Simulation summary

formula & space group & case & theory & remark & result & experiment \\
\hline
TiZnGa & - & (11-20) film, about 8 Å thick & vdW-DF-cx & - & density of states within about 0.2 eV of the Fermi energy 0.705 states/eV per atom & - \\
AlGeP & P3m1, trigonal & (11$\bar{2}$0) face, 7.8 Å film & LDA & - & surface IP 5.2 eV & - \\
Hf$_{4}$CAs & I4$_{1}$md, tetragonal & - & MS0 & - & density of states within about 0.4 eV of the Fermi energy 0.424 states/eV per atom & - \\
Ti$_{8}$C$_{4}$NO$_{3}$ & R$\bar{3}$m, rhombohedral & - & SevenNet-l3i5 (machine-learned potential) & - & elastic modulus C$_{44}$ 104.0 GPa; Poisson's ratio (Hill) 0.282 & - \\
cubic MgSe(100)/cubic Ge(100) interface & - & - & r2SCAN+rVV10 with HSE06 band edges & - & valence band lineup (MgSe measured from Ge) -1.89 eV; conduction band lineup (MgSe measured from Ge) -0.0290 eV & - \\
Ge3Se2S & C2/m & - & HSE06 with spin–orbit coupling & - & undoped σ/τ along the least conducting axis at 300 K 0.038 ×10¹⁸ per Ω m s; undoped σ/τ along the least conducting axis at 600 K 0.68 ×10¹⁸ per Ω m s; undoped σ/τ along the least conducting axis at 900 K 2.5 ×10¹⁸ per Ω m s & - \\
Cu$_{2}$ZnSnSe$_{3}$S & P1, triclinic & F at the S position, in the growth that favours it most & r2SCAN with HSE06 band edges & further charges may be stable & formation energy in the +1 charge state with the Fermi level at the valence band maximum 0.79 eV; formation energy in the -1 charge state with the Fermi level at the valence band maximum 2.05 eV & - \\
K$_{2}$TiF$_{6}$ & P6$_{3}$mc, hexagonal & - & r2SCAN & - & rigidity modulus 14.4 GPa; tensile modulus 36.7 GPa; Poisson ratio (ν) 0.28; volumetric mass density 2.98 g/cm3; inverse volume compressibility 27.4 GPa; universal elastic anisotropy index 0.03 & K2TiF6 (P-3m1): density = 3.012 g/cm³ (relative density) \\
K$_{3}$Na$_{3}$CrBr$_{8}$ & C2/m, monoclinic & - & HSE06 & - & largest absolute integrated magnetization in any Cr atomic sphere 3.61 Bohr magnetons & - \\
IrTe$_{3}$ & P2$_{1}$/c, monoclinic & gap: HSE06, wavelength: 365, period: 100, width: 30, height: 150 & Meep, on r2SCAN+rVV10 & - & wire-grid polarizer extinction ratio at 365 nm 43.8 dB; WGP transmittance at 365 nm 62 % & - \\
Cu$_{2}$InSi & P2$_{1}$/m, monoclinic & - & r2SCAN & - & volume-normalized absorption cross section of a small nanosphere in water (400–700 nm) 11 μm²/μm³; volume-normalized absorption cross section of a small nanosphere in water (700–1350 nm) 3.6 μm²/μm³ & - \\
CaCoN & P4/mmm & - & r2SCAN & - & T$_{N}$ 596 K; mean-field ordering temperature 1350 K; Curie-Weiss temperature θ$_{CW}$ -701 K; magnon bandwidth 580 meV; maximum spin-wave velocity 290 km/s; lowest spin-wave speed c$_{min}$ 55 km/s & - \\
Heusler Co$_{2}$TiSi & - & - & r2SCAN & - & rigidity modulus 117 GPa; tensile modulus 299 GPa & - \\
GaSbO$_{4}$ & Pnc2, orthorhombic & - & PET-OMat-S (machine-learned potential) & - & minimum optical phonon frequency ω$_{min}$ at the Γ point (imaginary modes negative) 149.1 cm-1 & - \\
Ni$_{3}$SeO$_{6}$ & R3, rhombohedral & - & r2SCAN+U & - & E$_{f}$ -1.0 eV per atom & - \\
YTiO$_{3}$ & Cc, monoclinic & - & r2SCAN+U & - & average Bader volume of Y 12.0 Å^3; average Bader volume of Ti 9.6 Å^3; average Bader volume of O 14.1 Å^3 & - \\
WMo3Se8 & P-6m2 & - & HSE06 & - & calculated smallest valence-to-conduction band separation at the same k-point 1.69 eV; calculated electronic band gap E$_{g}$ with SOC included 1.27 eV; calculated smallest same-k valence-to-conduction gap with SOC 1.37 eV & - \\
FeOTe & Pmma, orthorhombic & - & r2SCAN+rVV10 & - & E$_{f}$ -0.8 eV per atom & - \\
Zn2OS & I-42d & - & r2SCAN & without LO-TO splitting & ω$_{max}$(Γ) 476 cm-1 & - \\
Lu$_{2}$Si$_{2}$O$_{7}$ & P2$_{1}$/c, monoclinic & - & r2SCAN & - & minimum optical phonon frequency ω$_{min}$ at the Γ point (imaginary modes negative) 56.79 cm-1; average high-frequency dielectric constant 3.133; isotropically averaged refractive index n(λ → ∞) 1.770 & Lu2Si2O7 (C2/m): refractive index = 1.74 (Ce-doped) \\
VB & Pnma, orthorhombic & - & LDA & doubtful: it includes the strain energy of another functional's geometry & E$_{f}$ -0.9 eV per atom & VB (Cmcm): formation enthalpy = -33.1 kcal/mol (298 K) \\
Sr$_{4}$SbAsO & I4mm, tetragonal & - & r2SCAN & signs depend on the cell's orientation & frequency-doubling coefficient d$_{33}$ 6.20 pm/V; frequency-doubling coefficient d$_{31}$ -5.02 pm/V & - \\
Na$_{2}$LiCrH$_{6}$ & Fm$\bar{3}$m, cubic & - & r2SCAN & - & average volume per atom 10 Å3/atom & - \\
RbAgAl$_{2}$Br$_{8}$ & P$\bar{3}$, trigonal & - & r2SCAN+rVV10 & - & convex hull distance ΔE$_{hull}$ 0.0 meV per atom; cohesive energy E$_{c}$ 3.24 eV per atom; volumetric mass density 3.97 g/cm3 & - \\